Simulation summary

With r2SCAN meta-GGA, we obtain for monoclinic LaV3O9 (No. 11) (at a temperature of 300 K) a lattice thermal conductivity (a) of 1.5 W/(m K), a lattice thermal conductivity (b) of 2.6 W/(m K) and a lattice thermal conductivity (c) of 1.9 W/(m K).